crystal & symmetry & method & result \\
\hline
PdPt14Sn & No. 38 & DFT-r2SCAN & conventional cell volume 497.0 Å³; number of atoms in the cell 32; volume per atom 15.53 Å³ \\
Cs2CdHfTe4 & No. 70 & r2SCAN+rVV10 & volume of the conventional unit cell (64 atoms) 2727 Å³; volume per atom 42.61 Å³ \\
Rb2PdC2 & No. 164 & DFT-PBEsol & volume of the conventional unit cell (Z = 1) 128.7 Å³ \\
Cd2ZnSe3 & No. 9 & Stillinger-Weber (force field) & unit cell volume 622.8 Å³; number of formula units Z 4 \\